Q: What does r2SCAN give for the (010) surface plane of monoclinic strontium orthosilicate (on: cation) (remark: with the H2O split)?
A: The H2O adsorption energy at a metal or metalloid cation site is -1.42 eV and the cation-site adsorption energy of CO relative to that of H2O is 1.13 eV.

Q: What does r2SCAN give for the (0001) surface of BaGeTeO6 (P312) (on: cation)?
A: The H2O adsorption energy at a metal or metalloid cation site is -1.12 eV, the NH3 adsorption energy at a metal or metalloid cation site is -0.86 eV and the cation-site adsorption energy of H2O relative to that of NH3 is -0.26 eV.